Simulation summary

We ran HSEsol on C54 TiSi2 (Fddd, no. 70) and found that its unit cell volume is 326.5 Å³, its number of formula units Z is 8 and its volume per atom is 13.61 Å³.